{"formula": "YF3", "sg": "P6_3/m, No. 176", "case": "Zr_Y defect, optimal growth conditions for forming the defect", "xc": "r2SCAN with HSE06 band edges", "defect formation energy at mid-gap [eV]": -1.30}
{"formula": "Pb(OH)Cl", "sg": "C2/m", "case": "O vacancy, in the growth that favours it most", "xc": "r2SCAN+rVV10 with HSE06 band edges", "remark": "further charges may be stable", "defect formation energy at mid-gap [eV]": 1.72}
{"formula": "Cu2CdSiTeSe3", "sg": "Cm, No. 8", "case": "P_Si defect, optimal growth conditions for forming the defect", "xc": "r2SCAN with HSE06 band edges", "defect formation energy at mid-gap [eV]": 1.67}
{"formula": "CdSO4·H2O", "sg": "P2_1/c, No. 14", "case": "O_i defect, optimal growth conditions for forming the defect", "xc": "r2SCAN with HSE06 band edges", "defect formation energy at mid-gap [eV]": 3.19}
{"formula": "YPtSb", "sg": "F-43m", "case": "Ge on Sb's site, in the growth that favours it most", "xc": "r2SCAN with HSE06 band edges", "defect formation energy at mid-gap [eV]": 0.09}
{"formula": "BiAuO3", "sg": "Pnma, No. 62", "case": "V_Au defect, equilibrated with the crystal's decomposition phases", "xc": "r2SCAN+rVV10 with HSE06 band edges", "defect formation energy at mid-gap [eV]": 1.93}
{"formula": "AuCl", "sg": "I41/amd", "case": "O on Cl's site, in equilibrium with the phases into which the crystal would decompose", "xc": "r2SCAN+rVV10 with HSE06 band edges", "defect formation energy at mid-gap [eV]": 1.67}
{"formula": "ordered Mg0.25Cd0.5Zn0.25Se", "sg": "I-4, No. 82", "case": "Pr_Cd defect, 2c site (0, 0.5, 0.25), most favorable growth conditions for this defect", "xc": "r2SCAN+rVV10 with HSE06 band edges", "remark": "further charges may be stable", "defect formation energy at mid-gap [eV]": 0.86}
{"formula": "Sb2F7", "sg": "P2_1/m, No. 11", "case": "V_F defect, lattice site 2e (0.85, 0.25, 0.79), growth environment where the defect forms most readily", "xc": "r2SCAN+rVV10 with HSE06 band edges", "remark": "further charges may be stable; From another starting structure this defect rearranged the whole cell, so a lower form exists, its energies are upper limits, and its levels may be wrong", "defect formation energy at mid-gap [eV]": 0.95}
{"formula": "AlTaO4", "sg": "C2/m", "case": "interstitial Al, in the growth that favours it most", "xc": "r2SCAN with HSE06 band edges", "defect formation energy at mid-gap [eV]": 1.16}
{"formula": "gamma-TaON", "case": "N_O defect, 4i site, fractional coordinates 0.36, 0, 0.79, growth regime where this defect forms most readily", "xc": "r2SCAN with HSE06 band edges", "defect formation energy at mid-gap [eV]": 1.24}
{"formula": "perovskite CaZrS3", "case": "Zr_i defect, optimal growth conditions for forming the defect", "xc": "r2SCAN with HSE06 band edges", "remark": "further charges may be stable", "defect formation energy at mid-gap [eV]": 0.24}
{"formula": "ordered Cd0.875Zn0.125Te", "sg": "F-43m, No. 216", "case": "Al_Zn defect, optimal growth conditions for forming the defect", "xc": "r2SCAN+rVV10 with HSE06 band edges", "remark": "further charges may be stable", "defect formation energy at mid-gap [eV]": -0.10}
{"formula": "baddeleyite-type HfO2", "case": "Ag_i defect, optimal growth conditions for forming the defect", "xc": "r2SCAN with HSE06 band edges", "remark": "further charges may be stable", "defect formation energy at mid-gap [eV]": 4.51}
{"formula": "CdInPS", "sg": "R3m", "case": "Sn on In's site, in the growth that favours it most", "xc": "r2SCAN+rVV10 with HSE06 band edges", "defect formation energy at mid-gap [eV]": -0.14}
{"formula": "Bi6SeO12", "sg": "R-3, No. 148", "case": "Mg_Bi defect, equilibrated with the crystal's decomposition phases", "xc": "r2SCAN with HSE06 band edges", "remark": "further charges may be stable", "defect formation energy at mid-gap [eV]": 0.62}
{"formula": "RuIn3", "sg": "P42/mnm", "case": "C on In's site, site 4c at 0 0.5 0, in the growth that favours it most", "xc": "r2SCAN with HSE06 band edges", "remark": "further charges may be stable", "defect formation energy at mid-gap [eV]": 2.91}
{"formula": "Zn2TiO4", "sg": "P4322", "case": "interstitial Ti, in the growth that favours it most", "xc": "r2SCAN with HSE06 band edges", "remark": "further charges may be stable", "defect formation energy at mid-gap [eV]": -0.38}
{"formula": "La3YO6", "sg": "Ia-3, No. 206", "case": "O_i defect, optimal growth conditions for forming the defect", "xc": "r2SCAN with HSE06 band edges", "remark": "further charges may be stable", "defect formation energy at mid-gap [eV]": -0.09}
{"formula": "tetragonal AgGaS2", "case": "Ga_i defect, optimal growth conditions for forming the defect", "xc": "r2SCAN with HSE06 band edges", "remark": "further charges may be stable", "defect formation energy at mid-gap [eV]": 2.36}
{"formula": "RbLiMoO4", "sg": "Cc, No. 9", "case": "Ni_Li defect, optimal growth conditions for forming the defect", "xc": "r2SCAN with HSE06 band edges", "defect formation energy at mid-gap [eV]": 0.57}
{"formula": "Sr3AlAs3", "sg": "Cmce, No. 64", "case": "O_As defect, at (0, 0.21, 0.4), Wyckoff 8f, defect E_form minimized over allowed chemical potentials", "xc": "r2SCAN+rVV10 with HSE06 band edges", "defect formation energy at mid-gap [eV]": 1.07}
{"formula": "Cu2MgSiSeS3", "sg": "Cm", "case": "S vacancy, site 2a at 0.89 0 0.73, in the growth that favours it most", "xc": "r2SCAN with HSE06 band edges", "remark": "further charges may be stable", "defect formation energy at mid-gap [eV]": 2.38}
{"formula": "CdGeP2 chalcopyrite", "case": "V_Ge defect, optimal growth conditions for forming the defect", "xc": "r2SCAN with HSE06 band edges", "remark": "further charges may be stable", "defect formation energy at mid-gap [eV]": 1.69}